Computed values

- Ba$_2$MnNbO$_6$ (I4/mmm): r²SCAN+U rms atomic displacement of barium per Cartesian direction at 298 K 0.075 Å, rms atomic displacement of manganese per Cartesian direction at 298 K 0.065 Å, rms atomic displacement of niobium per Cartesian direction at 298 K 0.056 Å, rms atomic displacement of oxygen per Cartesian direction at 298 K 0.082 Å
- BaRh4As12 (Im-3): r2SCAN meta-GGA lightness in the CIE L*a*b* color space 75, CIE 1976 a* coordinate -4, CIE b* -3, CIELAB chroma 5